Ge3Ru2O10 [Cmmm] was studied in DFT-r2SCAN, where its formation energy from the elements equals -1.53 eV atom⁻¹.
Within r2SCAN+rVV10, La3P2Se [Immm] is found to have a resistivity–mean free path product along the worst axis of 28.8 ×10⁻¹⁶ Ω m².
Within DFT-r2SCAN, Sc4IrGa12 [Im-3m] is found to have a CIELAB lightness L* of 80, an a* value of 0.00, a b* of 5 and a CIELAB chroma C* of 5.
Within DFT (LDA), the YSc2Te4 (001) surface [C2/m] (19.2 Å film) (remark: doubtful: it includes the strain energy of another functional's geometry) is found to have an E_surf of 0.97 J m-2.
Within r2SCAN+U, Co3O2F4 [P21/c] is found to have a bandgap pressure coefficient αP of -17.3 meV/GPa, a calculated V(dE_g/dV) of 2.40 eV, a calculated slope of the minimum direct gap vs. ln(V/V0) of 2.49 eV, a volume dependence of the magnetic moment, ∂ln m/∂ln V of 0.25 and a bulk modulus of 139 GPa.
Cu4P3Se4 [P-1] was studied in r2SCAN shifted to the HSE06 gap, where its calculated offset of the absorption onset above the band gap equals 0.29 eV, its threshold energy for direct absorption of 10 per micrometer equals 2.40 eV, its direct optical absorption coefficient α at λ = 589 nm equals 3.9 per μm and its ideal solar cell efficiency for a 0.5 μm thick absorber with direct absorption only equals 19.5 %.
MgWS4 [P2/c] (-4.5% biaxial strain in the (100) plane, other dimensions held) was studied in DFT-r2SCAN (remark: without LO-TO splitting), where its highest Γ-point phonon frequency equals 489 cm⁻¹.
Within r2SCAN+rVV10, fülöppite Pb3Sb8S15 is found to have a number of electrons in occupied 6s states per Pb atom of 2.0, a VBM-referenced center of mass of the occupied Pb 6s partial DOS of -6.76 eV, a number of electrons in occupied 6p states per Pb atom of 1.5, a number of electrons in occupied 5s states per Sb atom of 1.8, a VBM-referenced center of mass of the occupied Sb 5s partial DOS of -8.15 eV and a number of electrons in occupied 5p states per Sb atom of 2.4.
Within r2SCAN+rVV10, Ca5Se4S [Immm] is found to have an incompressibility of 56 GPa.
Within rev-vdW-DF2, neutral Zr on the Sb site (ZrSb) in Zr6GeSb2 [P31m] (27-atom cell) is found to have a DOS near EF (about ±0.4 eV) of 0.760 states/eV per atom.
Within DFT-r2SCAN, Zn3CrN4 [Pmn21] is found to have an EFG Vzz (Cr) of 0.61 ×10²¹ V/m², a ηQ(Cr) of 0.83, a magnitude of the Cr quadrupole coupling constant of 2.22 MHz and a highest-frequency Cr NQR line of 1.23 MHz.
Within DFT-r2SCAN, BaMg7Ag5 [Imm2] is found to have an interband ε2 at 3 eV of 5.4 and an interband ε2 at 5 eV of 2.9.
Au5Zn4Ge [P4/mmm] (at 4 GPa) was studied in DFT-r2SCAN, where its cell volume per atom equals 15.7 Å3/atom.
Within r2SCAN+rVV10 with HSE06 band edges, N on Te's site in CaYCuTeSe2 [Cmcm] is found to have a number of unpaired electrons (q = 0) of 1 and a number of unpaired electrons (q = -1) of 0.00.
MnCo2ZnN [P4/mmm] was studied in DFT-r2SCAN, where its reflectance at 450 nm equals 39 %, its reflectance at 550 nm equals 44 %, its reflectance at 633 nm equals 50 % and its reflectance at 650 nm equals 52 %.
KAcTe2 [P63/mmc] was studied in r2SCAN+rVV10, where its cell volume per atom equals 41.1 Å3/atom.
delafossite CuInO2 [R-3m] (-0.75% uniaxial strain along [11-20]) was studied in MACE-MPA-0 (machine-learned potential), where its energy relative to the unstrained structure equals 0.274 meV per atom and its longitudinal stress in uniaxial tension (+) or compression (−) equals -0.817 GPa.
Within r2SCAN+rVV10 with HSE06 band edges, the rhombohedral MoS2 (0001)/hexagonal CdSe (10-10) heterointerface is found to have a valence band offset (MoS2 relative to CdSe) of 0.386 eV and a conduction band offset (MoS2 relative to CdSe) of 0.340 eV.
Mg2AgIn8 [P4/mmm] was studied in DFT-r2SCAN, where its resistivity–mean free path product along the worst axis equals 10.9 ×10⁻¹⁶ Ω m².
MgAg4Al2 [R-3m] was studied in DFT-r2SCAN, where its resistivity–mean free path product along the worst axis equals 14.6 ×10⁻¹⁶ Ω m².
the InGaSb2 (001) [zincblende (100)]/RbCaF3 (100) heterointerface was studied in r2SCAN+rVV10 with HSE06 band edges, where its valence band offset (InGaSb2 relative to RbCaF3) equals 5.68 eV and its conduction band offset (InGaSb2 relative to RbCaF3) equals -2.92 eV.
Within DFT-PBEsol, Cd5OS4 [I-4m2] is found to have a formation energy from the elements of -0.69 eV atom⁻¹.
C8H14ClN3O4S [P21] was studied in r2SCAN+rVV10, where its valence-band separation Ev1 − Ev2 equals 0.00 eV.
Cu2Ga2Se3S [C2] was studied in DFT-r2SCAN, where its bandgap pressure coefficient αP equals 64.0 meV/GPa, its calculated V(dE_g/dV) equals -4.70 eV, its calculated slope of the minimum direct gap vs. ln(V/V0) equals -4.70 eV and its bulk modulus equals 73.4 GPa.
Cd2SnSiAs4 [I-42m] was studied in r2SCAN + spin-orbit coupling (remark: The undoped crystal's own electrons and holes change the coefficient by 10 μV/K or more up to 10¹⁹ per cm³ at 300 K, up to 10²⁰ at 600 K and up to 10²⁰ at 900 K, and the second set's often at heavier doping and lower temperature too. Those values, of which some even have their sign reversed, hang on the gap, and on giving electrons and holes the same relaxation time. r2SCAN usually makes a gap too narrow), where its ni at room temperature equals 5e+18 cm⁻³, its ni at 600 K equals 2.2e+19 cm⁻³ and its ni at 900 K equals 5.2e+19 cm⁻³.
CaBeSi2O6 [C2/c] was studied in DFT-r2SCAN, where its effective electron mass in the b direction equals 0.52 m_e, its electron effective mass along the c axis equals 0.54 m_e and its electron effective mass perpendicular to the bc plane equals 0.54 m_e.
Cd4TeSe3 [Pmm2] was studied in r2SCAN+rVV10 and r2SCAN, where its maximum squared thickness-shear coupling factor equals 1.7 %, its maximum e31,f of a clamped film equals 0.20 C/m² and its largest energy harvesting figure of merit e31,f²/ε equals 0.4 GPa.
P-4m2 InGaP2(001) [zincblende (100)] on I-42d ZnSnAs2(100), fit 4 was studied in DFT-HSE06 (remark: not checked against measurements), where its valence band offset (InGaP2 relative to ZnSnAs2) equals -0.49 eV and its conduction band offset (InGaP2 relative to ZnSnAs2) equals 0.64 eV.
amorphous W70B17Si13 was studied in DFT-r2SCAN (remark: a learned potential made the glass; not converged), where its thermoelectric power at room temperature equals -1.2 uV/K.
Within DFT-HSE06, TaRh2B4 [Immm] is found to have a formation energy from the elements of -0.66 eV atom⁻¹.
Bi2Ge3Se6 [R3m] was studied in r2SCAN + spin-orbit coupling (remark: The undoped crystal's own electrons and holes change the coefficient by 10 μV/K or more up to 10²⁰ per cm³ at 300 K, up to 10²¹ at 600 K and up to 10²¹ at 900 K, and the second set's often at heavier doping and lower temperature too. Those values, of which some even have their sign reversed, hang on the overlap, and on giving electrons and holes the same relaxation time. r2SCAN can close a real gap. HSE06 gives these bands no gap), where its Seebeck coefficient Sa of the undoped material at 900 K equals -13 uV/K.
Within DFT-r2SCAN, LiLa4AlO8 [Cmmm] is found to have a calculated lowest direct bandgap of 2.96 eV.